Within r2SCAN meta-GGA, the (10-10) surface of Zr3ON [R-3] (ending in half a plane of Zr3ON over Zr3ON) is found to have a specific surface energy of 2.0 J/m^2.

a Ta$_5$Fe(1 1 0) slab [P4/mmm, tetragonal] (9.0-Å-thick slab) was studied in r2SCAN meta-GGA (remark: doubtful: it includes the strain energy of another functional's geometry), where its specific surface energy equals 2.6 J/m^2.

a wurtz-kesterite Li$_2$CoSnS$_4$(0 1 0) slab (top layer S, then LiCoS) was studied in r2SCAN meta-GGA, where its specific surface energy equals 0.5 J/m^2.

a VZrCN(11$\bar{2}$0) slab [R$\bar{3}$m, rhombohedral] (7.7-Å-thick slab) was studied in GGA-PBEsol, where its specific surface energy equals 2.6 J/m^2.

The (110) surface of Ga4As3P [P-43m] was studied in r2SCAN+rVV10, where its specific surface energy equals 0.9 J/m^2.

a RuPt$_2$(0 0 1) slab [I4/mmm, tetragonal] (11.7-Å-thick slab) was studied in HISS (remark: doubtful: it includes the strain energy of another functional's geometry), where its specific surface energy equals 2.0 J/m^2.